DFT results

compound  space group  system  experimental value  functional  remark  result
α-strontium orthophosphate  R-3m, rhombohedral  holes in the valence band  -  HSE06 with spin–orbit coupling  -  Seebeck coefficient at 300 K (doping 1e+18 per cm³) 693 μV/K; Seebeck coefficient at 300 K (doping 1e+19 per cm³) 495 μV/K; Seebeck coefficient at 300 K (doping 1e+20 per cm³) 300 μV/K; Seebeck coefficient at 300 K (doping 1e+21 per cm³) 126 μV/K
RbMn3O6  C2/m, monoclinic  -  -  r2SCAN+U  -  largest spin moment within a sphere 3.37 μB
ScMg3Pt4  Pmma, orthorhombic  -  -  DFT-r2SCAN  -  formation energy -1.02 eV per atom
HfCuGe  P4/nmm, tetragonal  -  -  DFT (LDA)  -  density of states within about 0.2 eV of the Fermi level 0.343 states/eV per atom
Zn2GaO2N  Cmc2_1, orthorhombic  N-on-O antisite defect (N_O)  -  r2SCAN with HSE06 band edges  -  emission width at 300 K (hole capture at charge -1) 0.35 eV
Ca2IrPdAl4  Amm2, orthorhombic  193Ir Mössbauer resonance  -  DFT-r2SCAN  -  isomer shift against Ir metal (Ir) 1.15 mm/s
BeZn4SeTe4  Imm2  -  -  DFT-PBEsol  -  transverse speed of sound in a polycrystal 2.212 km/s; elastic Debye temperature 249.3 K
Ba2MgCaSe4  P2/m, monoclinic  -  -  DFT-PBEsol  -  volume 28.6 Å³ per atom
FeB-type lanthanum monosilicide  -  -  formation enthalpy = -130 kJ/mol (298 K)  RPBE  -  formation energy -0.72 eV per atom
D022 NbGa3(001) contact to orthorhombic Sr2Nb2O7(010)  -  -  -  r2SCAN+rVV10 with HSE06 band edges  this method failed a lab check: a barrier's change between two metals on one substrate  electron barrier 0.03 eV; hole barrier 4.03 eV
GeAt4O12  P-1, triclinic  N at the O position (N_O), Wyckoff position 2i (0.19, 0.04, 0.19), chemical potentials set by the decomposition products  -  r2SCAN with HSE06 band edges  further charges may be stable  formation energy with Fermi level at valence band top (charge +3) 1.04 eV; formation energy with Fermi level at valence band top (charge +2) 2.46 eV; formation energy with Fermi level at valence band top (charge 0) 4.86 eV; formation energy with Fermi level at valence band top (charge -1) 6.06 eV
NaTm(SeO4)2  P-1, triclinic  -  -  DFT-r2SCAN  -  shear modulus 34.4 GPa; Young's modulus 88.8 GPa; Poisson ratio 0.29; density 5.09 g/cm³; hydrostatic bulk modulus 68.6 GPa; universal anisotropy index 0.60
BaTaVO6  P3, trigonal  holes in the valence band  -  HSE06 with spin–orbit coupling  -  Seebeck coefficient at 900 K (doping 1e+18 per cm³) 835 μV/K; Seebeck coefficient at 900 K (doping 1e+19 per cm³) 637 μV/K; Seebeck coefficient at 900 K (doping 1e+20 per cm³) 440 μV/K; Seebeck coefficient at 900 K (doping 1e+21 per cm³) 248 μV/K
NaLiWO4  I-4, tetragonal  -  -  PET-OMat-S (machine-learned potential)  -  lowest optical phonon at the zone centre (negative if imaginary) 139.7 cm⁻¹
V3FeRu2  P4/mmm, tetragonal  -  -  DFT-r2SCAN  -  magnetisation 0.10 T; spin polarisation at Fermi level -10 %
CaPt4Bi12  Im-3, cubic  -  -  r2SCAN+rVV10  -  nearest neighbours (Pt–Bi) 2.78 Å; nearest neighbours (Ca–Bi) 3.68 Å
SiTe (silicon monotelluride)  Cmc2_1, orthorhombic  -  -  diffusion Monte Carlo on cohesion (with LDA's fixed nodes)  -  cohesive energy by diffusion Monte Carlo 3.64 eV per atom
LiBaSb (10-10) surface  P6_3/mmc, hexagonal  top layer a half layer of Ba, then LiSb, from the bulk band edges  -  DFT-HSE06  -  surface ionization energy 3.01 eV
YSc3O6  P2_1/m, monoclinic  Co at the Sc position (Co_Sc), atomic position 2e: 0.17, 0.25, 0.59  -  r2SCAN with HSE06 band edges  -  emission width at 300 K (electron capture at charge +1) 0.54 eV
CsEuTaS4  P21/m  -  -  r2SCAN+U  -  mean spins with what they induce (Eu) 6.97 μB
CsK2CdH5  I4/mcm, tetragonal  -  -  DFT-r2SCAN  -  energy above hull 6 meV/atom; cohesive energy 1.93 eV/atom; density 2.94 g/cm³
B1 rubidium fluoride (100) surface  -  top layer RbF, then RbF, from the bulk band edges  -  DFT-r2SCAN  -  surface electron affinity -0.20 eV
Mg2Cu5Zn  P4/mmm, tetragonal  -  -  DFT-r2SCAN  -  permittivity at 633 nm (ε1) -14; permittivity at 633 nm (ε2) 2.0
Ba2HoOsO6  Fm-3m  -  -  DFT-r2SCAN  -  electron density of states mass 1.5 m_e; effective density of conduction states at 300 K 4.6e+19 per cm³; distance to the next conduction band of its spin 0.63 eV; hole mass 2.1 m_e; hole density of states mass 3.2 m_e; effective density of valence states at 300 K 1.4e+20 per cm³